DFT results

crystal of MoTe<sub>2</sub> with niobium doping of 10^20.7 per cm³, thermally annealed at 425 °C following 425 °C growth at anion share 0.3 under hydrogen at 10^0 bar | VASP (PBEsol) (remark: a lower limit) | log10 of the solubility limit in cm⁻³: 21.50